1. ScAgSe2 (P-42_1m, No. 113): DFT-r2SCAN conventional cell volume (Z = 2) 175.4 Å³